{"compound": "Hf2FeNiBi2", "space_group": "I-42d", "method": "DFT (r2SCAN)", "bulk over shear modulus": 1.89, "longitudinal sound speed [km/s]": 4.22, "transverse sound speed [km/s]": 2.35, "mean sound speed [km/s]": 2.61, "Debye temperature [K]": 288, "minimum lattice thermal conductivity [W/(m K)]": 0.68}
{"compound": "Fe₂Si₃", "space_group": "Pbcn", "system": "treated as non-magnetic", "method": "DFT (r2SCAN)", "bulk modulus [GPa]": 203}
{"compound": "NiRu₂Mo", "space_group": "P4/mmm", "system": "+1.6% uniaxial strain parallel to [100]", "method": "OFR2", "computed band gap [eV]": 0.0}
{"compound": "La₂SrBa₃Te₆", "space_group": "C2/m", "method": "r2SCAN+rVV10", "bulk modulus [GPa]": 42}